DFT results

intermetallic TiCr₅ in C2/m was studied in OFR2, where its conventional cell volume equals 141.1 Å³, its number of formula units Z equals 2 and its volume per atom equals 11.76 Å³.